Simulation summary

When LaCoSn5 (P4/mmm, no. 123) is calculated with DFT (r2SCAN), the energy above the hull (EAH) is 85 meV per atom, the E_coh per atom is 3.80 eV per atom, the Fermi-level density of states is 0.41 per eV per atom, the γ_band is 6.79 mJ/(mol K²), the crystallographic density D_x is 7.75 g/cm³ and the spin-orbit-corrected formation energy per atom is -0.234 eV per atom.